{"formula": "chalcopyrite cadmium germanium diphosphide", "case": "Sb-on-Ge substitution", "xc": "r2SCAN with HSE06 band edges", "number of singly occupied orbitals in the +1 charge state": 0.00, "number of singly occupied orbitals in the 0 charge state": 1, "number of singly occupied orbitals in the -1 charge state": 0.00}